Simulation summary

rhombohedral InZr$_3$F$_{15}$ [R-3c, #167] | DFT (r2SCAN) | energy above hull: 0.0 meV/atom | cohesive energy: 5.51 eV/atom | density: 4.73 g/cm³
orthorhombic Zn$_2$GaO$_2$N [Cmc2$_1$, #36] | DFT (r2SCAN) | energy above hull: 18 meV/atom | cohesive energy: 4.01 eV/atom | density: 5.83 g/cm³
CaPbCrCl6 [Cc] | r2SCAN+U+rVV10 | energy above hull: 43 meV/atom | density: 3.51 g/cm³ | formation energy with spin-orbit coupling: -1.746 eV/atom
Sr2ZnAsP [Cmc21] | r2SCAN+rVV10 | energy above hull: 0.0 meV/atom | cohesive energy: 3.57 eV/atom | density: 4.45 g/cm³
C9H12N2O [P21] | r2SCAN+rVV10 | energy above hull: 115 meV/atom | cohesive energy: 4.77 eV/atom | density: 1.37 g/cm³
Cu10Mn2Fe3Sn5S20 [I222] | DFT (r2SCAN) | energy above hull: 16 meV/atom | cohesive energy: 3.90 eV/atom | density: 4.47 g/cm³ | formation energy with spin-orbit coupling: -0.525 eV/atom [expt.: Cu2Mn0.4Fe0.6SnS4 (alloy, tetragonal, I-42m): density 4.422 g/cm³ (polycrystal, calculated from X-ray cell)]
cubic potassium hexabromostannate [Fm-3m, #225] | r2SCAN+rVV10 | energy above hull: 16 meV/atom | cohesive energy: 2.92 eV/atom | density: 3.89 g/cm³ | formation energy with spin-orbit coupling: -1.343 eV/atom [expt.: K2SnBr6 (phase not stated): density 3.78 g/cm³, formation enthalpy -1218 kJ/mol (298 K)]
monoclinic K$_2$NaErCl$_6$ [P2$_1$/c, #14] | r2SCAN+rVV10 (remark: 4f levels left out) | energy above hull: 5 meV/atom | density: 2.95 g/cm³
orthorhombic CsOsWO6 [Imma, #74] | DFT (r2SCAN) | energy above hull: 0.0 meV/atom | cohesive energy: 5.67 eV/atom | density: 7.40 g/cm³ | formation energy with spin-orbit coupling: -1.910 eV/atom
In4IBr3 [Cmmm] | r2SCAN+rVV10 | energy above hull: 77 meV/atom | cohesive energy: 2.67 eV/atom | density: 4.69 g/cm³ | formation energy with spin-orbit coupling: -0.598 eV/atom
NaCr(SeO4)2 [C2/m] | DFT (r2SCAN) | energy above hull: 0.0 meV/atom | cohesive energy: 3.97 eV/atom | density: 3.83 g/cm³
rhombohedral CaYAsS [R3m, #160] | DFT (r2SCAN) | energy above hull: 86 meV/atom | cohesive energy: 5.06 eV/atom | density: 4.04 g/cm³